Simulation summary

[HSE06] CaHfN2 [No. 129]: conventional cell volume = 125.9 Å³, number of atoms in the cell = 8
[HSE06+D3] HfTiSnS6 [No. 146]: unit cell volume (hexagonal axes) = 594.8 Å³, number of formula units Z = 3